Computed values

hexagonal MgTa<sub>2</sub>B<sub>6</sub> [#191] | r²SCAN | cell volume V: 81.63 Å³ | number of formula units Z: 1
eitelite Na<sub>2</sub>Mg(CO<sub>3</sub>)<sub>2</sub> | GGA-PBE | cell volume V (hexagonal axes): 359.7 Å³ | number of atoms in the cell: 33
Ge2Si9C [P3m1] | GFN1-xTB (tight binding) | cell volume V: 249.0 Å³ | number of formula units Z: 1 | volume per atom: 20.75 Å³
cubic RbTaF<sub>6</sub> [#225] | r²SCAN | cell volume V (Z = 4): 841.0 Å³
Rh3Cu6InSn2 [C2/m] | HISS | cell volume V (Z = 2): 342.6 Å³ | volume per atom: 14.28 Å³
BeS [P42/mnm] | LDA | cell volume V (8 atoms): 116.1 Å³
monoclinic MgBe<sub>2</sub>S<sub>3</sub> [#9] | GGA-PBEsol | cell volume V (Z = 4): 400.6 Å³ | volume per atom: 16.69 Å³
hexagonal Mg<sub>14</sub>NbSb [#187] | r²SCAN | cell volume V (16 atoms): 350.7 Å³
tetragonal LaPdAgGa<sub>2</sub> [#119] | BEEF-vdW | cell volume V (Z = 2): 212.2 Å³
hexagonal FrGaTe<sub>2</sub> [#194] | r²SCAN+SOC | cell volume V (Z = 2): 283.5 Å³
orthorhombic V<sub>5</sub>AlC<sub>2</sub> [#71] | r²SCAN | cell volume V (16 atoms): 182.9 Å³
WIr5 [Cmmm] | r²SCAN | cell volume V: 173.2 Å³ | number of atoms in the cell: 12
orthorhombic MgNi<sub>2</sub>AgGe<sub>2</sub> [#31] | PET-OMat-S (machine-learned potential) | cell volume V (Z = 2): 184.0 Å³
Sn3PtSe2S6 [R-3m] | GGA-PBEsol | cell volume V (hexagonal axes, 36 atoms): 843.8 Å³
Y2IrGa [P4/mmm] | r²SCAN | cell volume V: 84.64 Å³ | number of formula units Z: 1 | volume per atom: 21.16 Å³
ScCr6Ge6 [P6/mmm] | GGA-PBEsol | cell volume V: 176.5 Å³ | number of formula units Z: 1
tetragonal Mg<sub>2</sub>NCl [#129] | r²SCAN | cell volume V (Z = 2): 130.6 Å³ | volume per atom: 16.33 Å³
cubic MgZrAu<sub>2</sub> [#225] | GGA-PBEsol | cell volume V: 293.6 Å³ | number of formula units Z: 4
tetragonal Pb<sub>2</sub>ZrTiO<sub>6</sub> [#99] | r²SCAN | cell volume V: 136.9 Å³ | number of atoms in the cell: 10
orthorhombic CaPt [#62] | r²SCAN | cell volume V (8 atoms): 182.5 Å³
rhombohedral Ta<sub>2</sub>Nb<sub>3</sub>Ni [#166] | GGA-PBEsol | cell volume V (hexagonal axes): 301.6 Å³ | number of atoms in the cell: 18 | volume per atom: 16.76 Å³
orthorhombic Pd<sub>4</sub>ZnSi [#26] | r²SCAN | cell volume V (Z = 2): 170.8 Å³
rhombohedral SnGe<sub>3</sub> [#160] | PET-MAD-S 1.6 (machine-learned potential) | cell volume V (hexagonal axes): 626.0 Å³ | number of atoms in the cell: 24
tetragonal CuTlSe<sub>2</sub> [#122] | LDA | cell volume V: 388.0 Å³ | number of atoms in the cell: 16